Within r²SCAN, BaMnSbAs in No. 63 is found to have a unit cell volume of 449.8 Å³ and a number of formula units Z of 4.

B1 MgS was studied in PBEsol, where its unit cell volume (Z = 4) equals 138.9 Å³ and its volume per atom equals 17.36 Å³.